Computed values

[HSEsol] Ba2PbWO6 in R-3: net moment = 0.0 μB per atom
[DFT-PBE] ThCr2Si2-type BaNi2As2: net moment = 0.0 μB per atom
[DFT (r2SCAN)] Sc2RuAg3 in P4/mmm, No. 123: net moment = 0.0 μB per atom
[DFT (r2SCAN)] Ba2RhBi2 in Imm2, No. 44: net moment = 0.0 μB per atom
[hybrid DFT (HSE06)] La2MnN3 in Immm, No. 71: net moment = 0.0 μB per atom
[DFT (r2SCAN)] Y2Rh3Ge in R-3m, No. 166: net moment = 0.0 μB per atom
[r2SCAN+U] CoAuO2 in P63/mmc, No. 194: net moment = 0.0 μB per atom
[HSEsol] Rb2SbCl6 in I41/amd, No. 141: net moment = 0.0 μB per atom
[DFT (r2SCAN)] Ni3Be2Si2 in R-3m, No. 166: net moment = 0.0 μB per atom
[DFT (r2SCAN)] BaNi2Si2 in Cmcm: net moment = 0.0 μB per atom
[DFT (r2SCAN)] Sc2Zr3Si3 in P63/mcm, No. 193: net moment = 0.0 μB per atom
[r2SCAN+rVV10] PdPtTe2 in P-3m1, No. 164: net moment = 0.0 μB per atom